formula & symmetry & functional & Drude plasma energy ħω_p [eV] \\
\hline
Ti$_6$Al$_2$C & Fm$\bar{3}$m & r2SCAN, from the optical spectrum & 1.95 \\
MnNi$_4$Zn$_3$ & R$\bar{3}$m & r2SCAN, from the optical spectrum & 5.96 \\